At the DFT-PBEsol level, PtNiGeSi in Pmn21 shows a unit cell volume of 112.4 Å³ and a number of formula units Z of 2. At the DFT (r2SCAN) level, Sn4O2F2IBr in Cmm2 shows a unit cell volume of 452.7 Å³, a number of formula units Z of 2 and a volume per atom of 22.63 Å³. At the MACE-MPA-0 (machine-learned potential) level, Mn4ZnGa3Ge4 in Amm2 shows a unit cell volume (Z = 2) of 359.3 Å³. At the hybrid DFT (HSE06) level, Ag2SnH6 in P-3m1 (remark: doubtful: it relaxed to a cell whose proportions differ from the given one's by over 8%) shows a unit cell volume (9 atoms) of 137.5 Å³. According to RPBE, Pb2ZrTiO6 in I4/m has a unit cell volume of 274.5 Å³, a number of atoms in the cell of 20 and a volume per atom of 13.73 Å³. According to DFT-PBEsol, Ca3GaO in Pm-3m has a unit cell volume (Z = 1) of 106.7 Å³ and a volume per atom of 21.35 Å³. At the PET-OMat-S (machine-learned potential) level, Lu3MoO in R-3c shows a unit cell volume (hexagonal axes) of 609.0 Å³ and a number of formula units Z of 6. At the DFT (r2SCAN) level, Ag9In2Ga in P4/mmm shows a unit cell volume of 214.6 Å³, a number of formula units Z of 1 and a volume per atom of 17.88 Å³.